Calculated properties

[DFT-PBEsol] trigonal Al3AsNP (P3m1), biaxially strained by +1% in the (11-20) plane: lowest zone-center optical phonon frequency (negative if imaginary) = 76.31 1/cm
[DFT-r2SCAN] orthorhombic barium aluminum silicide BaAl2Si2 (Cmcm): elastic stiffness constant C11 = 115 GPa, elastic stiffness constant C12 = 29.8 GPa, elastic stiffness constant C13 = 42.9 GPa, elastic stiffness constant C22 = 119 GPa, elastic stiffness constant C23 = 32.8 GPa, elastic stiffness constant C33 = 95.4 GPa
[PBE0] B27 BFe: elastic stiffness constant C33 = 311 GPa, elastic stiffness constant C44 = 137 GPa, elastic stiffness constant C66 = 146 GPa
[DFT-r2SCAN] cubic Zr-Pd-Au-Zn compound ZrPdAuZn (F-43m), Au-197 Moessbauer spectrometry: quadrupole splitting ΔE_Q of Au = 0.00 mm/s
[DFT-r2SCAN] orthorhombic Pd-Zn-In compound Pd6Zn5In (Cmmm): ratio of absorption cross-section to particle volume for a small sphere suspended in water at wavelengths of 400 to 700 nm = 26 μm²/μm³, ratio of absorption cross-section to particle volume for a small sphere suspended in water at wavelengths of 700 to 1350 nm = 4.9 μm²/μm³
[r²SCAN+rVV10] AgIn5Se8 (P-42m): formation energy from the elements = -0.62 eV per atom
[DFT-r2SCAN] orthorhombic Ca-In compound Ca5In6 (Immm): bare Drude plasma energy = 4.77 eV, lowest bare plasma energy over all polarisations = 2.81 eV, ħω of the lowest plasmon = 11.02 eV, negative of the ratio of the real to the imaginary part of the permittivity at 633 nm = 0.80, percentage of solar radiation absorbed by an opaque slab = 33 %, T_vis of a 10 nm film = 36 %
[DFT (LDA)] hexagonal lithium aluminum oxide LiAlO2 (P6_3/mmc), under 12 GPa pressure: calculated E_g (direct) = 4.327 eV
[r²SCAN+SOC] monoclinic As3Mg2PSi2 (C2), holes: peak relaxation-time-normalized power factor at room temperature = 21 ×10¹⁰ W/(m K² s), peak relaxation-time-normalized power factor at 600 K = 46 ×10¹⁰ W/(m K² s), peak relaxation-time-normalized power factor at 900 K = 59 ×10¹⁰ W/(m K² s)
[r²SCAN+rVV10 with HSE06 band edges] orthorhombic AsMgPSn (I2_12_12_1), C_P center: unpaired-electron count n_unp at a net charge of 0 = 1, unpaired-electron count n_unp at a net charge of -1 = 0.00
[DFT-r2SCAN] FeCoSiP glass (atomic ratio Fe:Co:Si:P = 48:22:19:11) (remark: a learned potential made the glass): constant-volume specific heat (harmonic approximation, 500 K) = 0.494 kJ/(kg K), constant-volume specific heat (harmonic approximation, 600 K) = 0.500 kJ/(kg K)
[r²SCAN+DMFT at 600 K with a fixed double counting, paramagnetic, with an assumed rate for phonons] hexagonal manganese cobalt nickel silicide Mn4Co3Ni3Si2 (P-6m2), double counting: fixed, bands: r2scan, kelvin: 600: DMFT-calculated specific electrical resistance at 600 K = 125 uOhm cm, Seebeck coefficient S of the paramagnetic phase at T = 600 K from DMFT = 5 uV/K
[DFT-r2SCAN] cubic Nb-Mn-Co compound NbMnCo4 (F-43m): net spin moment = 1.55 μB per atom
[DFT-r2SCAN] rhombohedral Co-Pt-Al compound CoPt2Al4 (R-3m): cobalt electric field gradient (V_zz) = 1.37 ×10²¹ V/m², absolute value of the nuclear quadrupole coupling constant of cobalt = 13.9 MHz, highest-frequency Co NQR line = 2.98 MHz
[DFT-PBEsol] monoclinic Al2As3Ga2N (Cm): lowest zone-center optical phonon frequency (negative if imaginary) = 66.05 1/cm
[r²SCAN+rVV10] film of RbYS2 (10-14) [R-3m] on PbSe (110) [Fm-3m]: work of separation per unit area = 0.456 J m-2, shortest interfacial contact distance = 2.94 angstrom, interfacial dipole = -0.747 eV
[DFT-r2SCAN] tetragonal Y-Sc-Zn compound Y3ScZn2 (P4/mmm): imaginary part of the interband dielectric function at 0.5 eV = 32, imaginary part of the interband dielectric function at 0.75 eV = 24, imaginary part of the interband dielectric function at 1 eV = 27, imaginary part of the interband dielectric function at 1.25 eV = 28, imaginary part of the interband dielectric function at 1.5 eV = 18, imaginary part of the interband dielectric function at 2 eV = 15
[r²SCAN+SOC] tetragonal AsCaFZn (P4/nmm): intrinsic electrical conductivity divided by the relaxation time at 900 K = 0.0017 ×10¹⁸ per Ω m s
[r²SCAN+rVV10] FeTiTe2 (Pmna): orbital-resolved DOS at E_F for Fe 3d (eV⁻¹ per Fe atom) = 0.36, orbital-resolved DOS at E_F for Ti 3d (eV⁻¹ per Ti atom) = 0.55, orbital-resolved DOS at E_F for Te 5s (eV⁻¹ per Te atom) = 0.003, orbital-resolved DOS at E_F for Te 5p (eV⁻¹ per Te atom) = 0.11
[r²SCAN+D3(BJ)] trigonal S (P3_221): lowest zone-center optical phonon frequency (negative if imaginary) = 23.79 1/cm
[DFT-PBEsol] tetragonal Ni-Au-Cd compound Ni2AuCd (P4/mmm) (remark: without LO-TO splitting): ω_max(Γ) = 231 1/cm
[r²SCAN+rVV10 with HSE06 band edges] monoclinic Sb2Te3 (C2/m), I_Te center, 4i position, fractional coordinates 0.43, 0, 0.14: trap level E_t − E_v (+/0) = 0.52 eV, trap depth E_c − E_t (+/0) = 0.00 eV
[rVV10] monoclinic Ge3Se3SnTe (Pm): lowest zone-center optical phonon frequency (negative if imaginary) = 26.35 1/cm
[DFT-PBEsol] monoclinic Y-Ru-Ir compound Y4RuIr (C2/c), Ta_Y center (12-fold site), 1 out of 16: substitutional energy = 1.18 eV